{"formula": "FeNiAs", "sg": "P6̄2m", "xc": "rSCAN", "remark": "another spin order may be lower", "total spin moment [μB per formula unit]": 2.77}
{"formula": "half-Heusler HfCoSb", "xc": "DFT (r2SCAN)", "total spin moment [μB per formula unit]": 0.00}
{"formula": "Ba3In2O6", "sg": "I4/mmm", "xc": "r²SCANh", "total spin moment [μB per formula unit]": 0.00}
{"formula": "V₂Mo₃O₁₄", "sg": "Pc", "xc": "r²SCAN+U", "total spin moment [μB per formula unit]": 0.00}
{"formula": "VRuPt₂", "sg": "P4/mmm", "xc": "optB88-vdW", "total spin moment [μB per formula unit]": 0.28}
{"formula": "CaO", "sg": "I4/mcm", "xc": "DFT (r2SCAN)", "total spin moment [μB per formula unit]": 0.00}
{"formula": "Ba₃Nb₂MoO₉", "sg": "P3̄m1", "xc": "r²SCAN+U", "total spin moment [μB per formula unit]": 2.00}
{"formula": "ScZr₂Cu₃", "sg": "Cmmm", "xc": "DFT (r2SCAN)", "total spin moment [μB per formula unit]": 1.55}
{"formula": "CuAl", "sg": "C2/m", "xc": "DFT (r2SCAN)", "total spin moment [μB per formula unit]": 0.00}
{"formula": "FeCr₂S₄", "sg": "R3̄m", "xc": "DFT (PBE)", "total spin moment [μB per formula unit]": 2.00}
{"formula": "LiAg₇Cd₄Si₄Te₈Se₈", "sg": "P1", "xc": "r²SCAN+rVV10", "total spin moment [μB per formula unit]": 0.00}
{"formula": "Mn₂HgGe", "sg": "Pmmm", "xc": "DFT (r2SCAN)", "remark": "another spin order may be lower", "total spin moment [μB per formula unit]": 7.15}
{"formula": "Ti6Os2Be", "sg": "I4/mmm", "xc": "r²SCAN+rVV10", "total spin moment [μB per formula unit]": 0.00}
{"formula": "BeCdZn2P4", "sg": "P21", "xc": "DFT (r2SCAN)", "total spin moment [μB per formula unit]": 0.00}
{"formula": "BeB2O4", "sg": "P21/m", "xc": "DFT (r2SCAN)", "total spin moment [μB per formula unit]": 0.00}
{"formula": "CoNiAl2", "sg": "Imm2", "xc": "DFT (PBEsol)", "total spin moment [μB per formula unit]": 0.35}
{"formula": "LiNiCr(PO4)2", "sg": "Pmn21", "xc": "r²SCAN+U", "total spin moment [μB per formula unit]": 0.00}
{"formula": "MoAl₂As₂S₂", "sg": "R3m", "xc": "DFT (r2SCAN)", "total spin moment [μB per formula unit]": 0.00}
{"formula": "Li₆TiSi", "sg": "P4̄m2", "xc": "DFT (r2SCAN)", "total spin moment [μB per formula unit]": 0.00}
{"formula": "FeCo2O4", "sg": "Imma", "xc": "PBE+U", "total spin moment [μB per formula unit]": 2.00}
{"formula": "BaCu2O2", "sg": "I41/amd", "xc": "hybrid DFT (HSE06)", "total spin moment [μB per formula unit]": 0.00}
{"formula": "Na2SnF6", "sg": "P-31m", "xc": "DFT (r2SCAN)", "total spin moment [μB per formula unit]": 0.00}
{"formula": "Mn₂Al₃Ga₃", "sg": "C222", "xc": "optB86b-vdW", "remark": "another spin order may be lower", "total spin moment [μB per formula unit]": 3.90}
{"formula": "NaLaGd6Zr2N10", "sg": "P-6m2", "xc": "DFT (r2SCAN)", "remark": "the magnetic order is undecided", "total spin moment [μB per formula unit]": 42.0}
{"formula": "pyrophanite (MnTiO3)", "sg": "R-3", "xc": "hybrid DFT (HSE06)", "total spin moment [μB per formula unit]": 0.00}
{"formula": "Co2Rh5Pt", "sg": "I4/mmm", "xc": "DFT (LDA)", "remark": "another spin order may be lower", "total spin moment [μB per formula unit]": 5.46}
{"formula": "CrNbS₄", "sg": "Cm", "xc": "PBE+D3(BJ)", "total spin moment [μB per formula unit]": 0.47}
{"formula": "Rb₂PdC₂", "sg": "P3̄m1", "xc": "DFT (r2SCAN)", "total spin moment [μB per formula unit]": 0.00}
{"formula": "SnTe", "sg": "Cmcm", "xc": "rev-vdW-DF2", "total spin moment [μB per formula unit]": 0.00}
{"formula": "CsLaThTiO6", "sg": "P4/nmm", "xc": "DFT (r2SCAN)", "total spin moment [μB per formula unit]": 0.00}
{"formula": "Li₄BeO₃", "sg": "P1̄", "xc": "DFT (PBE)", "total spin moment [μB per formula unit]": 0.00}
{"formula": "MnH2Br6", "sg": "C2/c", "xc": "r²SCAN+U+rVV10", "total spin moment [μB per formula unit]": 3.00}